| Formula | Space group | Theory | Largest electrons' part of the Pockels coefficient [pm/V] |
|---|---|---|---|
| TeO2 | Pmc2_1, orthorhombic | r2SCAN and r2SCAN+rVV10 | 2.75 |